First-principles data

r2SCAN+D3(BJ) run on rhombohedral Sb₂SSeTe (R3m), two-dimensional crystal, 2 monolayers finished: energy of cleavage = 0.41 J/m2
rVV10 run on CrSBr (Pmmn), sheet, 1 layer finished: energy of cleavage = 0.31 J/m2
DFT-LDA run on 4H-cadmium(II) iodide, two-dimensional crystal, 3 monolayers finished: energy of cleavage = 0.13 J/m2
PET-OMat-S+D3(BJ) (machine-learned potential) run on Mo2S3Se (Cm), sheet, 4 layers finished: energy of cleavage = 0.55 J/m2
rev-vdW-DF2 run on trigonal Pb₃Si₂C₃ (P3m1), two-dimensional crystal, 1 ML (remark: doubtful) finished: energy of cleavage = 0.61 J/m2
PBE+D3(BJ) run on trigonal WSSe (P-3m1), two-dimensional crystal, 3 monolayers finished: energy of cleavage = 0.60 J/m2
MACE-MPA-0+D3(BJ) (machine-learned potential) run on HAlO2 (Cmc21), sheet, 1 layer finished: energy of cleavage = 1.07 J/m2
MACE-MPA-0+D3(BJ) (machine-learned potential) run on WMoSe4 (Pmmn), sheet, 1 layer finished: energy of cleavage = 0.48 J/m2
PET-MAD-S 1.6+D3(BJ) (machine-learned potential) run on hexagonal MoSSe (P6₃mc), two-dimensional crystal, 4 monolayers finished: energy of cleavage = 0.48 J/m2
PET-OMAD-S+D3(BJ) (machine-learned potential) run on As2Si3O9 (P63/m), sheet, 2 layers finished: energy of cleavage = 0.65 J/m2
PET-OMat-S+D3(BJ) (machine-learned potential) run on MoSTe (R3m), sheet, 4 layers finished: energy of cleavage = 0.70 J/m2
DFT-LDA run on orthorhombic Ge₂SSe (Pmc2₁), two-dimensional crystal, 2 monolayers finished: energy of cleavage = 0.48 J/m2
DFT-LDA run on TiSnSe4 (C2/m), sheet, 2 layers finished: energy of cleavage = 0.22 J/m2
PBE+D3(BJ) run on monoclinic TaSnS₄ (P2/m), two-dimensional crystal, 2 monolayers finished: energy of cleavage = 0.43 J/m2
DFT-LDA run on rhombohedral Na₂H₆SnO₆ (R-3), two-dimensional crystal, 1 ML (remark: doubtful: it includes the strain energy of another functional's geometry) finished: energy of cleavage = 0.53 J/m2
rev-vdW-DF2 run on hexagonal boron arsenide (BAs) (P6₃/mmc), two-dimensional crystal, 3 monolayers (remark: doubtful: differences from other cells or methods may come from unequal k-meshes, smearings or other settings) finished: energy of cleavage = 0.32 J/m2
PET-MAD-S 1.6+D3(BJ) (machine-learned potential) run on 3R-tungsten disulphide, two-dimensional crystal, 1 ML finished: energy of cleavage = 0.51 J/m2
DFT-LDA run on monoclinic BiSbTe₃ (P2₁/m), two-dimensional crystal, 2 monolayers finished: energy of cleavage = 0.29 J/m2
PET-MAD-S 1.6+D3(BJ) (machine-learned potential) run on rhombohedral molybdenum disulphide, two-dimensional crystal, 5 monolayers finished: energy of cleavage = 0.53 J/m2
r2SCAN+D3(BJ) run on triclinic Zr₃Se₂S₄ (P-1), two-dimensional crystal, 1 ML finished: energy of cleavage = 0.33 J/m2
PBE+D4 run on trigonal Ga₂TeSe (P-3m1), two-dimensional crystal, 3 monolayers finished: energy of cleavage = 0.36 J/m2
PBE+D3(BJ) run on 2H-niobium disulphide, two-dimensional crystal, 3 monolayers finished: energy of cleavage = 0.55 J/m2
PBE+D3(BJ) run on monoclinic HfZrS₄ (C2/m), two-dimensional crystal, 1 ML finished: energy of cleavage = 0.40 J/m2
PBE+D3(BJ) run on tetradymite Bi₂Te₂S, two-dimensional crystal, 2 monolayers finished: energy of cleavage = 0.43 J/m2
MACE-MPA-0+D3(BJ) (machine-learned potential) run on monoclinic In₆Te₂Se₃S (Cm), two-dimensional crystal, 2 monolayers finished: energy of cleavage = 0.28 J/m2
DFT-LDA run on tetragonal CuSnO₂ (P4mm), two-dimensional crystal, 3 monolayers finished: energy of cleavage = 0.25 J/m2
PBE+D4 run on BiAlS3 (P3m1), sheet, 1 layer finished: energy of cleavage = 0.33 J/m2
PBE+D3(BJ) run on AgAlCl4 (C2/m), sheet, 4 layers finished: energy of cleavage = 0.22 J/m2
rev-vdW-DF2 run on hexagonal germanium carbide (GeC) (P6₃/mmc), two-dimensional crystal, 4 monolayers finished: energy of cleavage = 0.33 J/m2
PBE+D3(BJ) run on monoclinic Mo₂V₂Se₃Te₅ (Pm), two-dimensional crystal, 1 ML finished: energy of cleavage = 0.71 J/m2
r2SCAN+D3(BJ) run on γ-GaSe (R3m), sheet, 2 layers finished: energy of cleavage = 0.26 J/m2
r2SCAN+rVV10 run on Ga3SeS2 (C2/m), sheet, 1 layer finished: energy of cleavage = 0.25 J/m2